DFT results

formula & space group & method & result \\
\hline
tetragonal Al₂CS & I4̄2d, No. 122 & r2SCAN+rVV10 & volume of the unit cell (16 atoms) 241.8 Å³ \\
tetragonal SnZrBa₂O₆ & P4/mmm, No. 123 & revPBE & volume of the unit cell 153.0 Å³; number of atoms in the cell 10 \\
monoclinic Al₅GaP₅As & Cm, No. 8 & PET-OMat-S (machine-learned potential) & volume of the unit cell 511.2 Å³; number of formula units Z 2; volume per atom 21.30 Å³ \\
ScRh4CuIn2 & P4/mmm & r2SCAN meta-GGA & volume of the unit cell (Z = 1) 123.5 Å³; volume per atom 15.44 Å³ \\
orthorhombic NH₄Cl₃ & Pnma, No. 62 & optB86b-vdW & volume of the unit cell (Z = 4) 463.4 Å³ \\
orthorhombic Zr₆Hf₃N & Cmc2₁, No. 36 & r2SCAN meta-GGA & volume of the unit cell (40 atoms) 845.6 Å³; volume per atom 21.14 Å³ \\
orthorhombic AgAu₂Y₃Cd₂Mg & Amm2, No. 38 & r2SCAN meta-GGA & volume of the unit cell (Z = 2) 407.6 Å³ \\
monoclinic PtRh₆Ni & C2/m, No. 12 & r2SCAN meta-GGA & volume of the unit cell (Z = 2) 217.8 Å³; volume per atom 13.61 Å³ \\
tetragonal Ti₂Ge & I4/mcm, No. 140 & DFT-LDA & volume of the unit cell (12 atoms) 183.7 Å³ \\
triclinic PbNaCs₄NS₃ & P1̄, No. 2 & r2SCAN meta-GGA & volume of the unit cell (20 atoms) 777.6 Å³ \\
O1-NiO2 & P-3m1 & PET-MAD-S 1.6+D3(BJ) (machine-learned potential) & volume of the unit cell (Z = 1) 29.83 Å³ \\
WGePbO6 & P2 & PET-OMAD-S (machine-learned potential) & volume of the unit cell (Z = 1) 185.7 Å³; volume per atom 20.64 Å³ \\
Li4CaMgO4 & P-3m1 & r2SCAN meta-GGA & volume of the unit cell (20 atoms) 187.4 Å³ \\
rhombohedral BiHf₂As & R3̄m, No. 166 & PET-MAD-S 1.6 (machine-learned potential) & volume of the unit cell (hexagonal axes, 12 atoms) 270.0 Å³ \\
rhombohedral BiSbTe₃ & R3m, No. 160 & GGA-PBEsol & volume of the unit cell (hexagonal axes, 15 atoms) 469.0 Å³ \\
Hg2Zn3Cd5S4Se6 & Cm & PET-OMAD-S (machine-learned potential) & volume of the unit cell (40 atoms) 1001 Å³ \\